Calculated properties

Compound, Symmetry, Functional, Result
trigonal Ru₃P₂, P3̄m1, r2SCAN, cell volume V (Z = 1) 68.80 Å³
trigonal NbV₂Se₂S₄, P3m1, r2SCAN+rVV10, unit cell volume 178.7 Å³; number of formula units Z 1; volume per atom 19.86 Å³